Calculated properties

r²SCAN and r²SCAN+rVV10 run on tetragonal SiTe2 (silicon ditelluride) in I-42d (remark: signs depend on the cell's orientation) finished: Pockels coefficient (r41) = -5.85 pm/V, Pockels coefficient (r63) = -4.80 pm/V
r²SCAN with HSE06 band edges run on monoclinic tungsten trioxide in P21/c, point defect Sb_W, site 4e at 0.03 0.03 0.28 finished: unpaired electrons (charge +2) = 1, unpaired electrons (charge +1) = 0.00, unpaired electrons (charge -1) = 0.00
r²SCAN+rVV10 shifted to the HSE06 gap run on monoclinic GeN2Br2 in C2/m finished: refractive index at 589 nm (nearly perpendicular to the ab plane) = 2.14, refractive index at 589 nm (along b) = 2.25, refractive index at 589 nm (at 9° from a) = 2.28
r²SCAN+rVV10 run on tetragonal BaCdSb2 in I4/mmm finished: field gradient Vzz (Ba) = 0.83 ×10²¹ V/m², field gradient's asymmetry (Ba) = 0.00, quadrupole coupling size (Ba) = 4.72 MHz, highest NQR line (Ba) = 2.36 MHz, field gradient Vzz (Cd) = -2.75 ×10²¹ V/m², field gradient's asymmetry (Cd) = 0.00